First-principles data

Q: What does r²SCAN give for B2CGd [Pmma, orthorhombic]?
A: The net moment is 0.00 μB/atom.

Task: estimate the r²SCAN+rVV10 result for S2SnTa [R-3m, rhombohedral].
Answer: net moment 0.00 μB/atom

Q: What does r²SCAN give for Ag3Mg2O12P3 [C2/c, monoclinic]?
A: The net moment is 0.00 μB/atom.

Task: estimate the r²SCAN+rVV10 result for FGe2S4 [C2, monoclinic].
Answer: net moment 0.00 μB/atom

Task: estimate the r²SCAN+rVV10 result for Cs2CuMnSe4 [Fddd, orthorhombic].
Answer: net moment 0.25 μB/atom

Task: estimate the r²SCAN result for Au2In2Sc3 [Cmmm, orthorhombic].
Answer: net moment 0.00 μB/atom

Q: What does LDA give for CsCrTe2 [R3m] (at 1 GPa)?
A: The net moment is 0.75 μB/atom.

Task: estimate the r²SCAN result for InNi3Pt4 [Pmma, orthorhombic].
Answer: net moment 0.45 μB/atom

Task: estimate the M06-SX result for O [P4_2/mnm, tetragonal] (pressure: 4 GPa).
Answer: net moment 1.00 μB/atom

Q: What does r²SCAN+rVV10 give for Rb2ScCuP2 [P-4m2]?
A: The net moment is 0.00 μB/atom.

Q: What does r²SCAN+rVV10 give for BaMgAsF [P63mc]?
A: The net moment is 0.00 μB/atom.

Q: What does HSEsol give for ordered Mg0.0625Cd0.5Zn0.4375Te0.75Se0.25 [P1, triclinic]?
A: The net moment is 0.00 μB/atom.

Q: What does r²SCAN+rVV10 give for AuNp2I8 [P-1]?
A: The net moment is 0.64 μB/atom.

Q: What does r²SCAN+rVV10 give for Ag2Cs2Cu2TaTe8V [P2_1, monoclinic]?
A: The net moment is 0.00 μB/atom.

Q: What does r²SCAN+rVV10 give for IrO2 [P-3m1, trigonal] (remark: the magnetic order is undecided)?
A: The net moment is 0.13 μB/atom.

Q: What does r²SCAN+D3 give for inverse spinel Fe2NiO4 [Imma, orthorhombic] (remark: D3 may have made this false)?
A: The net moment is 0.29 μB/atom.
Experimentally, Fe2NiO4 (inverse spinel, Fd-3m) has a saturation moment per atom of 0.329 μB (extrapolated to 0 K).

Q: What does r²SCAN+U give for BaZnCo2F8 [P-1]?
A: The net moment is 0.00 μB/atom.

Task: estimate the HSE06 result for Co5Ge2RuSi [Amm2, orthorhombic] (remark: doubtful: it relaxed to a cell whose proportions differ from the given one's by over 8%).
Answer: net moment 0.94 μB/atom

Q: What does r²SCAN give for hexagonal Mn3Sn?
A: The net moment is 0.00 μB/atom.

Task: estimate the r²SCAN result for In3La10Te3 [P-62m, hexagonal].
Answer: net moment 0.12 μB/atom

Q: What does HSE06 give for AsGd2O8V [I-4m2, tetragonal] (superlattice with a 1 + 1 repeat)?
A: The net moment is 1.17 μB/atom.

Q: What does r²SCAN+rVV10 give for CsLiSe3U [Cmcm, orthorhombic]?
A: The net moment is 0.00 μB/atom.

Q: What does r²SCAN give for alpha-PbO2-type O2Ti?
A: The net moment is 0.00 μB/atom.

Task: estimate the LDA result for AlMn2V [I4/mmm, tetragonal] (remark: doubtful).
Answer: net moment 0.97 μB/atom
In the lab, AlMn2V (Heusler) shows a saturation moment per atom of 0.485 μB.

Task: estimate the r²SCAN+rVV10 result for Gd2Te3 [Pnma].
Answer: net moment 0.00 μB/atom

Q: What does HSE06+D3 give for trigonal GeSb4Te7 [P-3m1]?
A: The net moment is 0.00 μB/atom.

Q: What does HSE06+D3 give for NaCl-type SSr?
A: The net moment is 0.00 μB/atom.

Q: What does HSE06+D3 give for zinc blende MgSe [F-43m, cubic]?
A: The net moment is 0.00 μB/atom.

Task: estimate the r²SCAN+rVV10 result for AuO2 [P4_2/mnm, tetragonal].
Answer: net moment 0.00 μB/atom

Task: estimate the LDA result for CoRu2 [C2/c, monoclinic].
Answer: net moment 0.00 μB/atom

Q: What does r²SCAN give for CoRh2Zr [Cmcm, orthorhombic]?
A: The net moment is 0.00 μB/atom.

Task: estimate the r²SCAN+rVV10 result for PtSn3Se4S4 [R-3m].
Answer: net moment 0.00 μB/atom